Calculated properties

When zincblende AgI (type: rock salt) is calculated with the RPA on a second structure type (on r²SCAN's orbitals), the ΔE_RPA (rock salt − this phase) is 36 meV per atom and the absolute RPA energy difference from the rock-salt structure is 36 meV per atom.